Q: What does r2SCAN+rVV10 give for RbTi2Br9 in P2/c, monoclinic?
A: The distance to the convex hull is 5 meV per atom, the cohesive energy is 3.47 eV atom⁻¹ and the crystallographic density D_x is 4.15 g/cm³.

Task: estimate the r2SCAN+rVV10 result for Na2BeBr4 in Pnma.
Answer: distance to the convex hull 0.0 meV per atom, cohesive energy 3.24 eV atom⁻¹ and crystallographic density D_x 3.28 g/cm³